First-principles data

Task: estimate the r2SCAN result for MgMnAu3Sn (R3m) (remark: not the ground state).
Answer: calculated density 11.21 g/cm³, average nearest-neighbor distance 2.856 Å, lattice constant a 5.517 Å, c lattice constant 13.30 Å, average distance from Mn to its 6 nearest neighbors 2.730 Å and average distance from Au to its 6 nearest neighbors 2.749 Å

Q: What does r2SCAN give for V₂FeS₄ (C2/m)?
A: The calculated density is 4.08 g/cm³, the energy above the convex hull of competing phases is 26 meV atom⁻¹, the atomisation energy per atom is 4.72 eV per atom and the density of states at the Fermi energy is 0.12 per eV per atom.

Task: estimate the r²SCAN+U result for Fe₄CaBaO₇ (Cc).
Answer: calculated density 4.67 g/cm³ and energy above the convex hull of competing phases 32 meV atom⁻¹

Q: What does r²SCAN+U give for Yb2UTaO6 (C2/m)?
A: The calculated density is 10.36 g/cm³.

Task: estimate the r²SCAN+rVV10 result for InIr₂Ta₂Sb (P4̄m2).
Answer: calculated density 13.86 g/cm³, energy above the convex hull of competing phases -34 meV atom⁻¹ and atomisation energy per atom 6.75 eV per atom

Q: What does r²SCAN+rVV10 give for CdMg₂TeSe₂ (Cmc2₁)?
A: The calculated density is 4.28 g/cm³, the energy above the convex hull of competing phases is 57 meV atom⁻¹ and the atomisation energy per atom is 3.24 eV per atom.

Task: estimate the r2SCAN result for ZnCuLaAs₂ (P3m1).
Answer: calculated density 6.56 g/cm³, energy above the convex hull of competing phases 2 meV atom⁻¹ and atomisation energy per atom 3.86 eV per atom

Task: estimate the r²SCAN+rVV10 result for a-Hf₀.₆Si₀.₂₉Al₀.₁₁O₁.₀₁₃N₀.₆₂₁ (remark: a learned potential made the glass).
Answer: mass density (ρ) 7.343 g/cm³, Young's modulus 154.130 GPa, mean cation coordination number 5.226, mean nearest-neighbour bond distance 2.002 Å and formation energy relative to the pure elements -2.643 eV per atom

Q: What does r2SCAN give for Sr2CuAl7 (I4/mmm)?
A: The calculated density is 3.37 g/cm³, the energy above the convex hull of competing phases is 1 meV atom⁻¹, the atomisation energy per atom is 3.56 eV per atom and the density of states at the Fermi energy is 0.25 per eV per atom.

Q: What does r²SCAN+rVV10 give for amorphous Si74B26 oxynitride with 47% N (remark: a learned potential made the glass)?
A: The mass density (ρ) is 2.486 g/cm³, the Young's modulus is 131.509 GPa, the mean cation coordination number is 3.720, the mean nearest-neighbour bond distance is 1.632 Å and the formation energy relative to the pure elements is -1.887 eV per atom.

Task: estimate the r2SCAN result for Cu₄Ni₃ (I4/mmm).
Answer: calculated density 9.29 g/cm³, energy above the convex hull of competing phases 33 meV atom⁻¹, atomisation energy per atom 4.19 eV per atom and density of states at the Fermi energy 0.65 per eV per atom

Task: estimate the r²SCAN+rVV10 result for CdBaCl₄ (I4₁/a).
Answer: calculated density 3.70 g/cm³, energy above the convex hull of competing phases 34 meV atom⁻¹ and atomisation energy per atom 3.66 eV per atom

Q: What does r2SCAN give for CuSrTeF (P4/nmm)?
A: The calculated density is 5.98 g/cm³, the energy above the convex hull of competing phases is 11 meV atom⁻¹ and the atomisation energy per atom is 4.33 eV per atom.

Experiment gives AgGaS2 (I-42d) a density of 4.7 g/cm³.
Q: What does r²SCAN+rVV10 give for AgGaS2 (Pna21)?
A: The calculated density is 4.72 g/cm³, the energy above the convex hull of competing phases is -58 meV atom⁻¹ and the atomisation energy per atom is 3.71 eV per atom.

Task: estimate the PBEsol result for SnLi₂S₂Se (Cmc2₁).
Answer: calculated density 3.293 g/cm³, average nearest-neighbor distance 2.414 Å, lattice constant a 12.15 Å, b 6.975 Å, c lattice constant 6.562 Å and average Li-site bond length (4 nearest neighbors) 2.473 Å

Task: estimate the HSE06 result for Nb₂GaScO₈ (P2) (superlattice, 1/1 stacking).
Answer: calculated density 5.347 g/cm³, average nearest-neighbor distance 1.919 Å, lattice constant a 4.711 Å, b 5.638 Å, c lattice constant 5.010 Å and conventional unit-cell parameter β 90.22 °